First-principles data

r2SCAN run on Cr2NdSi2C (space group #123) (remark: 4f moments left out) finished: magnetic moment = 0.00 μB/formula unit
r²SCAN+rVV10 run on cesium silver indium chloride double perovskite finished: total magnetic moment = 0.00 μB/formula unit
r²SCAN+rVV10 run on Pa2VS6 (space group P21/c) finished: net magnetic moment = 3.00 μB per formula unit
r2SCAN run on NbScSr2O6 (space group #14) finished: magnetic moment per formula unit = 0.00 μB
r2SCAN run on Cu2YbLa3O8 (space group #99) finished: magnetic moment per formula unit = 0.00 μB
PBE+U run on K2La2V3O10 (space group I4/mmm) (remark: another spin order may be lower) finished: magnetic moment per formula unit = 2.99 μB
r2SCAN run on Sc2Sr2O5 (space group #14) finished: total spin moment = 0.00 μB/formula unit
r2SCAN run on IrCuLiO4 (space group #74) finished: magnetic moment = 1.00 μB/formula unit
r2SCAN run on neptunium trioxide (space group #12) finished: net moment = 0.00 μB/formula unit
r2SCAN run on Hf2Zr3O10 (space group I4/mmm) finished: total magnetic moment = 0.00 μB/formula unit
PBE run on PdSmSb (space group #186) (remark: 4f moments left out) finished: magnetic moment = 0.00 μB per formula unit
r2SCAN run on Os5Re2C (space group #187) finished: total magnetic moment per formula unit = 0.00 μB
r²SCAN+rVV10 run on Li2BaGe2 (space group I4/mmm) finished: magnetic moment per formula unit = 0.00 μB
r²SCAN+U run on FeLa2LiO6 (space group #148) finished: magnetic moment per formula unit = 0.00 μB
HSE06 run on FeIn2F4 (space group #139) (remark: other calculations of this phase find no net moment) finished: total magnetic moment = 4.00 μB/formula unit
PBEsol run on Al2IrOs (space group #225) finished: magnetic moment per formula unit = 0.00 μB
r2SCAN run on Th2COCl2 (space group #115) finished: total magnetic moment = 0.00 μB per formula unit
HSE06 run on Ac5Ge8 (space group #40) finished: net moment = 0.00 μB per formula unit
r2SCAN run on TiGa2ZnO6 (space group #5) finished: total magnetic moment per formula unit = 0.00 μB
r²SCANh run on Ga7AlNb8O32 (space group Cm) finished: total spin moment per formula unit = 0.00 μB
r²SCAN+U run on NiCoO2 (space group P4/mmm) finished: net moment = 0.00 μB/formula unit
r2SCAN run on GaMn2Sb (space group #129) finished: magnetic moment = 0.00 μB/formula unit
rev-vdW-DF2 run on TaOI2 (space group #12) finished: total magnetic moment = 0.00 μB/formula unit
r2SCAN run on Ni2NpSi2 (space group #139) finished: total spin moment = 0.20 μB per formula unit